Al$_{4}$PSbAs$_{2}$ (space group Pm, monoclinic) | PBEsol | As–neighbour distance averaged over the 4 closest atoms 2.469 angstrom | Sb–neighbour distance averaged over the 4 closest atoms 2.619 angstrom